At the r2SCAN+U level, CaMn4O8 in P-1 shows a density of 3.91 g/cm³ and an energy above competing phases of 43 meV/atom.

According to r2SCAN+rVV10, amorphous Ga76Zn24 oxide (remark: a learned potential made the glass) has a density of 5.20 g/cm³.

According to r²SCAN, Cs3MgInSn3 in Pm has a density of 3.97 g/cm³, an energy above competing phases of 32 meV/atom and a cohesive energy of 2.31 eV/atom.

At the r2SCAN+rVV10 level, amorphous Al53Sr37P10 oxide (remark: a learned potential made the glass) shows a density of 3.522 g/cm³, a Young's modulus of 77.934 GPa, a mean coordination of the cations of 5.170, a mean bond length of 2.169 Å and a formation energy of -3.209 eV/atom.

According to r²SCAN, glassy Fe₈₂B₁₃Nb₅ (remark: a learned potential made the glass; some cells are partly ordered) has a density of 7.54 g/cm³.

As measured, VH (phase not stated) has a density of 5.4 g/cm³. According to r²SCAN, VH in Cccm, no. 66 has a density of 5.14 g/cm³, an energy above competing phases of -35 meV/atom and a states at Fermi level of 0.08 per eV per atom.

At the r²SCAN level, LaPdSn₂ in Cmcm, no. 63 shows a density of 7.90 g/cm³.

According to r²SCAN, Y₄C in P3̄m1, no. 164 (remark: elastically unstable) has a density of 4.40 g/cm³.

According to r2SCAN+rVV10, CsW₂O₆F in C2, no. 5 has a density of 6.45 g/cm³ and a cohesive energy of 6.07 eV/atom.

According to r2SCAN+rVV10, 29.1Sc₂O₃–28.3Al₂O₃–42.5HfO₂ glass (mol%) (remark: a learned potential made the glass) has a density of 5.374 g/cm³, a Young's modulus of 139.484 GPa, a mean coordination of the cations of 5.561, a mean bond length of 2.015 Å and a formation energy of -3.579 eV/atom.

According to r²SCAN, Ba₂Mg₃SnSb₃ in P3̄m1, no. 164 has a density of 4.64 g/cm³, an energy above competing phases of 0 meV/atom, a cohesive energy of 3.15 eV/atom and a states at Fermi level of 0.01 per eV per atom.

According to r²SCAN, Zr₄C₃N in R3̄m, no. 166 has a density of 6.70 g/cm³, an energy above competing phases of 7 meV/atom, a cohesive energy of 7.57 eV/atom and a states at Fermi level of 0.14 per eV per atom.

At the r²SCAN level, La₃SiN₄F in Pnma, no. 62 shows a density of 6.51 g/cm³, an energy above competing phases of -25 meV/atom and a cohesive energy of 6.11 eV/atom.

At the r2SCAN+rVV10 level, ZrTaV₂Se₆ in P6₃, no. 173 shows a density of 6.75 g/cm³, an energy above competing phases of 37 meV/atom, a cohesive energy of 5.20 eV/atom and a states at Fermi level of 0.23 per eV per atom.

According to r2SCAN+rVV10, Nd3Sb2Se in Immm has a density of 6.89 g/cm³, an energy above competing phases of -2 meV/atom and a states at Fermi level of 0.30 per eV per atom.

According to r2SCAN+rVV10, amorphous Ag23S77 (remark: a learned potential made the glass) has a density of 3.707 g/cm³, a Young's modulus of 24.3 GPa, a mean coordination of 3.16, a mean bond length of 2.394 Å and a formation energy of 0.0733 eV/atom.

According to r2SCAN+rVV10, 69.9TiO₂–17.2La₂O₃–5.5Bi₂O₃–7.4PbO glass (mol%) (remark: a learned potential made the glass) has a density of 5.515 g/cm³, a Young's modulus of 85.291 GPa, a mean coordination of the cations of 6.086, a mean bond length of 2.207 Å and a formation energy of -3.235 eV/atom.

According to r2SCAN+D4, Nd2Te5 in Cmcm has a density of 7.03 g/cm³, an energy above competing phases of 2 meV/atom and a states at Fermi level of 0.16 per eV per atom.

At the r2SCAN+rVV10 level, Ti₂O₃(TeO₃) in P2₁/c, no. 14 shows a density of 4.90 g/cm³, an energy above competing phases of 66 meV/atom and a cohesive energy of 5.84 eV/atom.

According to HSE, BaTiS₃ in R3̄c, no. 167 has a density of 4.235 g/cm³, a mean distance to the nearest neighbour of 2.560 Å, a lattice constant a of 6.816 Å, a lattice constant c of 16.45 Å and a mean distance from Ti to its 6 nearest neighbours of 2.411 Å.

As measured, In2Se3 (orthorhombic) has a density of 5.67 g/cm³. As measured, In2Se3 (phase not stated) has a cohesive energy of 3.05 eV per atom (heats of formation). According to r2SCAN+rVV10, In₂Se₃ in P6₃mc, no. 186 has a density of 6.07 g/cm³, an energy above competing phases of 16 meV/atom and a cohesive energy of 3.34 eV/atom.

At the r2SCAN+rVV10 level, CsLi₄AlAs₂S in Ibam, no. 72 shows a density of 3.32 g/cm³, an energy above competing phases of 15 meV/atom and a cohesive energy of 3.26 eV/atom.

At the r²SCAN level, Ti₂V₂C₃N in R3̄m, no. 166 shows a density of 5.509 g/cm³, a mean distance to the nearest neighbour of 2.099 Å, a lattice constant a of 2.980 Å, a lattice constant c of 29.12 Å and a mean distance from the V site to its 6 nearest neighbours of 2.088 Å.

At the r²SCAN level, ZnGaSnSb3 in Imm2 shows a density of 5.58 g/cm³, an energy above competing phases of 31 meV/atom, a cohesive energy of 2.64 eV/atom and a states at Fermi level of 0.00 per eV per atom.

According to r2SCAN+rVV10, SnSTe in Pmna, no. 53 has a density of 5.115 g/cm³, a mean distance to the nearest neighbour of 2.710 Å, a lattice constant a of 3.902 Å, a lattice constant b of 6.655 Å and a lattice constant c of 13.92 Å.

At the r²SCAN level, LiSiSe₂ in P1̄, no. 2 shows a density of 3.39 g/cm³ and a cohesive energy of 3.68 eV/atom.

At the r²SCAN level, antiperovskite Er₃AlC shows a density of 8.08 g/cm³, an energy above competing phases of -91 meV/atom and a states at Fermi level of 0.09 per eV per atom.

According to HSE, AlGaTe₃ in Pmm2, no. 25 (superlattice period 2 + 2) has a density of 4.437 g/cm³, a mean distance to the nearest neighbour of 2.602 Å, a lattice constant a of 7.746 Å, a lattice constant b of 7.746 Å, a lattice constant c of 11.96 Å and a mean distance from Al to its 4 nearest neighbours of 2.640 Å.

According to r²SCAN, Fe₃GaGeTe₃ in R3m, no. 160 has a density of 6.23 g/cm³, an energy above competing phases of 32 meV/atom, a cohesive energy of 3.60 eV/atom and a states at Fermi level of 0.33 per eV per atom.

According to r2SCAN+rVV10, 83.8ZnO–11.5MgO–4.7Ga₂O₃ glass (mol%) (remark: a learned potential made the glass) has a density of 5.18 g/cm³.

At the r²SCAN level, Zr₃Al₃N in Fd3̄m, no. 227 shows a density of 5.32 g/cm³, an energy above competing phases of 38 meV/atom, a cohesive energy of 5.60 eV/atom and a states at Fermi level of 0.47 per eV per atom.

According to r²SCAN, Ag3CuRh2O6 in C2/m has a density of 7.68 g/cm³, an energy above competing phases of -21 meV/atom, a cohesive energy of 4.04 eV/atom and a states at Fermi level of 0.04 per eV per atom.